First-principles data

When Mn3Cs2Se4 (Ibam, No. 72) is calculated with r²SCAN+rVV10, the E_hull is 0.0 meV/atom, the atomisation energy per atom is 3.76 eV/atom and the D_calc is 4.77 g cm⁻³.
We ran r²SCAN+rVV10 on YBa2Se3 (C2/m, No. 12) and found that its F_vib(50 K) is 21 meV/atom, its F_vib(100 K) is 15 meV/atom, its F_vib(200 K) is -11 meV/atom, its F_vib(298 K) is -49 meV/atom, its F_vib(600 K) is -209 meV/atom and its F_vib(1000 K) is -480 meV/atom.
We ran r²SCAN on Li2ZrTiRh2Sn2 (P-4m2) and found that its energy separation between the two highest valence bands is 0.03 eV.
We ran r²SCAN+U on Pu3HgTl2O12 (P-1, No. 2) and found that its total magnetic moment per atom is 0.11 Bohr magnetons per atom.
We ran r²SCAN on SrCu2 (C2/m) and found that its electron occupation of the 3d subshell per copper atom is 9.8 and its mean energy of the filled copper 3d states measured from the Fermi level is -2.97 eV.
When Ir2BiO7 (Imma, No. 74) is calculated with r²SCAN+rVV10, the formation energy from the elements is -0.89 eV/atom.
When RhPt12In3 (P4/mmm) is calculated with r²SCAN, the log-log slope of magnetic moment versus volume is 2.33 and the inverse volume compressibility is 228 GPa.
We ran r²SCAN+rVV10 on SrHfO3(001)/Ba2BiSbO6(10-14) and found that its separation work is 2.39 J m⁻², its shortest film–substrate distance is 2.04 angstrom and its potential step due to the interface dipole is -0.09 eV.
When Mn2CaPN (Cmcm, No. 63) (T = 300 K) is calculated with r²SCAN, the phonon frequency at 50% of cumulative κ_lat (grain size 100 nm) is 106 cm-1 and the phonon frequency at 90% of cumulative κ_lat (grain size 100 nm) is 217 cm-1.
We ran r²SCAN+rVV10 on a (11-1)-oriented surface of As4Se2S3 (C2/c, No. 15) (top layer Se, then As, from the bulk band edges) and found that its E_vac − E_VBM is 5.30 eV.
When WIn6MgO12 (P-1, No. 2) is calculated with HSE06, the calculated energy gap is 0.46 eV.
When AgTlO2 (R-3m, No. 166) is calculated with r²SCAN, the formation energy from the elements is -0.55 eV/atom.
We ran r²SCAN on Co3Mn2Th (P6/mmm, No. 191) and found that its D_calc is 9.46 g cm⁻³, its energy relative to competing phases is 109 meV/atom, its atomisation energy per atom is 4.50 eV/atom and its total density of states (TDOS) at EF is 0.96 per eV per atom.
We ran r²SCAN on Ga2ZnIr2TiLi2 (P-4m2, No. 115) and found that its calculated band gap in the presence of spin-orbit coupling is 0.00 eV.
We ran r²SCAN+rVV10+SOC on delafossite CoPtO2 ([1-100], [0001] shear strain component = +3.38%) and found that its density of electronic states g(E) within roughly 0.2 eV on either side of the Fermi level is 0.114 states/eV per atom.
We ran r²SCAN with HSE06 band edges on the point defect Se_P in trilithium heptaphosphide (Li3P7) (P2_12_12_1, No. 19) (4a (0.03, 0.93, 0.23)) and found that its number of unpaired electrons (q = +1) is 0.00, its number of unpaired electrons (q = 0) is 1 and its number of unpaired electrons (q = -1) is 0.00.
When GaIn2As3 (P3m1, No. 156) is calculated with PBEsol, the lowest Γ-point phonon frequency excluding acoustic modes (imaginary reported as negative) is 38.58 cm-1, the lattice thermal conductivity (κxx + κyy + κzz)/3 at 300 K is 15.29 W/m·K, the phonon thermal conductivity perpendicular to the c-axis at 300 K is 15.53 W/m·K, the κL,c(300 K) is 14.81 W/m·K and the κl,avg (300 K, no isotope scattering) is 15.36 W/m·K.
We ran r²SCAN on ordered Sn2.5Ge0.5Si2C (Cm, No. 8) (+1% (001) biaxial strain) and found that its average volume per atom is 22.1 A^3/atom.
When Al4Sc5 (P6_3/mcm, No. 193) is calculated with phonons alone in PBEsol, at 300 K, the electron MFP at 300 K is 2.1 nm.
We ran AM05 on MgTiIrPt (I-4m2) and found that its density of electronic states g(E) within roughly 0.2 eV on either side of the Fermi level is 0.300 states/eV per atom and its average Fermi velocity is 6.189 10⁵ m/s.
When Ga4YLa3O12 (R3c, No. 161) is calculated with r²SCAN, the minimum principal strain per unit electric field along the polar axis is -0.8 pC/N, the max. thickness-shear k² is 2.8 %, the largest thin-film transverse piezoelectric coefficient e31,f is 0.51 C/m2 and the maximum piezoelectric energy-harvesting FOM (e31,f)²/(ε_0ε_r) is 1.0 GPa.
When CrSiSe3 (R-3, No. 148) (T = 600 K) is calculated with r²SCAN+rVV10, the median phonon MFP for thermal transport is 59 nm, the v_median of heat-carrying phonons is 2.8 km s⁻¹ and the median τ of heat-carrying phonons is 19 ps.
When VMg3O4 (Pm-3m, No. 221) is calculated with r²SCAN+U, the electron DOS mass mde is 0.37 m₀, the effective density of states in the conduction band at 300 K is 5.7e+18 per cm³, the energy offset of the next same-spin conduction band is 1.38 eV, the effective hole mass is 4.3 m₀, the density-of-states mass md* for holes is 18 m₀ and the valence band effective density of states Nv at 300 K is 2e+21 per cm³.
We ran LDA+U on H4CuO2Cl2 (Pmna) (at 7.5 GPa) (remark: doubtful) and found that its effective mass of electrons is 1.58 m₀.